Calculated properties

With DFT-r2SCAN, we obtain for MnGe₄S₅ (I4) (FM) a magnetic moment of 0.50 μB/atom.

With r²SCAN+rVV10, we obtain for Sn2SiO4 (P-4m2) a magnetic moment of 0.00 μB/atom.

With DFT-r2SCAN, we obtain for YZrRuIr (P4mm) a wavelength (dip in reflectance) of 470 nm and a reflectance (dip in reflectance) of 40 %.

Calculations on Y₄PdPt₅ (C2/m) with DFT-r2SCAN yield a mean Bader charge (Y) of 1.79 e, a mean Bader charge (Pd) of -0.46 e and a mean Bader charge (Pt) of -1.34 e.

With DFT-r2SCAN, we obtain for ordered MgIn₀.₅Al₀.₅F₄ (C2/m) an elastic constant (C44) of 29.9 GPa, an elastic constant (C55) of 28.3 GPa, an elastic constant (C66) of 19.9 GPa, an elastic constant (C15) of 1.0 GPa, an elastic constant (C25) of -23.1 GPa and an elastic constant (C35) of -21.6 GPa.

With DFT-r2SCAN, we obtain for ErCoH₆ (R3̄m) a hole mass (in the ab plane) of 0.49 m_e and a hole mass (along c) of 0.41 m_e.

With DFT-r2SCAN, we obtain for Ba₂ZnAl₄Si₃ (P4̄m2) an elastic constant (C11) of 93.9 GPa, an elastic constant (C12) of 42.7 GPa, an elastic constant (C13) of 40.6 GPa, an elastic constant (C33) of 108 GPa, an elastic constant (C44) of 54.5 GPa and an elastic constant (C66) of 40.0 GPa.

Calculations on ottemannite ditin trisulfide (Pnma) with DFT-r2SCAN yield a band gap's slope at 300 K (by vibrations at a fixed lattice) of -0.48 meV/K, a band gap's zero point shift (by vibrations at a fixed lattice) of -130 meV and a band gap's shift at 300 K (by vibrations at a fixed lattice) of -226 meV.

Calculations on BaIn₂Ge₂ (I4/mmm) with DFT-r2SCAN yield a mean interband ε2 from 800 to 2500 nm of 9.3.

With DFT-r2SCAN, we obtain for Ca₂Rh₃ (Cmce) (remark: another defect is cheaper) an energy of the cheapest swap of two unlike atoms of 2.31 eV.

With DFT-r2SCAN, we obtain for MgCu₄Bi (F4̄3m) an interband ε2 (3 eV) of 16 and an interband ε2 (5 eV) of 6.5.

With HLE17, we obtain for ordered Mg₀.₄Hg₀.₄Zn₀.₂S (R3m) a hole mass (harmonic mean over directions) of 0.575 m_e.

Calculations on ZnCoON (P4/nmm) with DFT-r2SCAN yield a field gradient Vzz (Zn) of 6.19 ×10²¹ V/m², a field gradient's asymmetry (Zn) of 0.06, a quadrupole coupling size (Zn) of 18.2 MHz, a highest NQR line (Zn) of 5.47 MHz, a field gradient Vzz (Co) of 13.2 ×10²¹ V/m² and a field gradient's asymmetry (Co) of 0.10.

With r²SCAN+rVV10, we obtain for Na₂CeSbSe₄ (P2/m) an electron density of states mass of 0.42 m_e, an effective density of conduction states at 300 K of 6.9e+18 per cm³, a distance to the next conduction band of its spin of 0.66 eV, a distance to the conduction bottom of the other spin of 0.02 eV, a hole density of states mass of 16 m_e and an effective density of valence states at 300 K of 1.6e+21 per cm³.

Calculations on Ti₈NiBi₂ (C2/m) with DFT-r2SCAN yield a formation energy of -0.14 eV/atom.

Calculations on Hg2Mg3S4Se (R3m) with PET-OMat-S (machine-learned potential) (remark: without LO-TO splitting) yield a highest zone-center phonon of 354 cm-1.

Calculations on V6Mo5Ge (Immm) with DFT-r2SCAN yield a states at the Fermi level of 0.61 per eV per atom.

With DFT-r2SCAN, we obtain for Ir9In5B4 (P-62m) a mean Bader charge (Ir) of -0.52 e, a mean Bader charge (In) of 0.72 e and a mean Bader charge (B) of 0.27 e.

Calculations on YCr₂B₆ (Immm) with DFT-r2SCAN yield a formation energy of -0.55 eV/atom.

Calculations on PdIrTe3 (Cmc21) with DFT-r2SCAN yield a density of states within about 0.2 eV of the Fermi level of 0.558 states/eV per atom.

Calculations on HfIrCuAl (F4̄3m) with DFT-r2SCAN yield a formation energy of -0.72 eV/atom.

Calculations on CsLiZnTe₂ (I4̄m2) with PET-OMat-S (machine-learned potential) yield a volume of 32.5 Å³/atom.

With DFT-r2SCAN, we obtain for YSc₂PtGa₃Ge₂ (Amm2) a bulk modulus of 99 GPa.

With r²SCAN+rVV10, we obtain for La₂IrS (R3̄m) a field gradient Vzz (La) of -3.57 ×10²¹ V/m², a field gradient's asymmetry (La) of 0.00, a quadrupole coupling size (La) of 17.8 MHz, a highest NQR line (La) of 3.81 MHz, a field gradient Vzz (S) of -0.08 ×10²¹ V/m² and a field gradient's asymmetry (S) of 0.00.

Calculations on Ba2Mg2Bi3 (C2/m) with r²SCAN+rVV10 yield an elastic constant (C44) of 27.7 GPa, an elastic constant (C55) of 24.8 GPa, an elastic constant (C66) of 18.1 GPa, an elastic constant (C15) of -6.7 GPa, an elastic constant (C25) of 3.4 GPa and an elastic constant (C35) of -1.2 GPa.

Calculations on Ca3Pd8Pt (R-3m) with DFT-r2SCAN yield an interband ε2 (3 eV) of 9.1 and an interband ε2 (5 eV) of 5.1.

With DFT-r2SCAN, we obtain for KLi₂BN₂ (I4/mmm) an electron density of states mass of 0.54 m_e, an effective density of conduction states at 300 K of 9.9e+18 per cm³, a distance to the next conduction band of 0.63 eV, a hole mass of 1.3 m_e, a hole density of states mass of 3.0 m_e and an effective density of valence states at 300 K of 1.3e+20 per cm³.

With r²SCAN+rVV10, we obtain for Tl₂PbIn₂I₆ (C2/m) a field gradient Vzz (Tl) of 2.45 ×10²¹ V/m², a field gradient's asymmetry (Tl) of 0.82, a field gradient Vzz (Pb) of 1.81 ×10²¹ V/m², a field gradient's asymmetry (Pb) of 0.82, a field gradient Vzz (In) of 0.82 ×10²¹ V/m² and a field gradient's asymmetry (In) of 0.23.

With DFT-r2SCAN, we obtain for Au₂Ga₂Al (P6₃/mmc) an electrons per atom (filled shells, Au 5d) of 9.5, a band centre from the Fermi level (filled shells, Au 5d) of -5.67 eV, an electrons per atom (filled shells, Ga 4s) of 1.2, a band centre from the Fermi level (filled shells, Ga 4s) of -6.49 eV, an electrons per atom (filled shells, Ga 4p) of 2.1 and a band centre from the Fermi level (filled shells, Ga 4p) of -3.94 eV.

With DFT-r2SCAN, we obtain for Y₃SnB (Pm3̄m) a states at the Fermi level of 0.26 per eV per atom.

With DFT-PBEsol, we obtain for Ta₂Nb₇ (C2/m) ((100) biaxial strain, ε = +2%) a lowest optical phonon at the zone centre (negative if imaginary) of 67.62 cm⁻¹.

Calculations on electrons in the conduction band of ordered Hg₀.₂₅Cd₀.₇₅S (P4̄3m) with r²SCAN + spin-orbit coupling yield a Seebeck coefficient at 600 K (doping 1e+18 per cm³) of -324 μV/K, a Seebeck coefficient at 600 K (doping 1e+19 per cm³) of -148 μV/K and a Seebeck coefficient at 600 K (doping 1e+20 per cm³) of -48 μV/K.